First-principles data

Calculations on V vacancy in Ca2VO4Cl in Pbcm with DD-RSH-CAM (remark: further charges may be stable) yield a charge-state transition level (4-/5-) referenced to the VBM of 6.01 eV and a charge-state transition level (4-/5-) under the CBM of 0.79 eV. Calculations on an oxygen vacancy (V(O)) in monoclinic AlNbO4 in C2/m (on the 4i (0.14, 0, 0.03) site) with r2SCAN with HSE06 band edges yield a charge-state transition level (2+/+) referenced to the VBM of 3.87 eV, a charge-state transition level (+/0) referenced to the VBM of 4.21 eV and a charge-state transition level (0/-) referenced to the VBM of 4.59 eV. Calculations on C on As's site in Be2Ge2AsP3 in C2 with HSE06 hybrid DFT yield a charge-state transition level (0/-) referenced to the VBM of 0.04 eV and a charge-state transition level (0/-) under the CBM of 1.45 eV. Calculations on an oxygen vacancy (V(O)) in WO2Cl2 in Pmc21 (at (0, 0.01, 0.23), Wyckoff 2a) with HSE06 hybrid DFT (remark: further charges may be stable) yield a charge-state transition level (2+/+) referenced to the VBM of 2.01 eV and a charge-state transition level (2+/+) under the CBM of 1.18 eV.